First-principles data

Se3 Sr4 (R-3m)
functional: r2SCAN+rVV10
solar absorptance αs (opaque): 79 %
VLT (10 nm film): 76 %
width of the hyperbolic frequency range: 0.00 eV
mean imaginary part of the interband dielectric function from 800 to 2500 nm: 5.1